tetragonal Mn3Pd3Pt2Ni2 intermetallic (P4mm) was studied in r2SCAN, where its spin polarisation near the Fermi level equals -37.25 % and its largest spin moment on one atom equals 4.082 μB.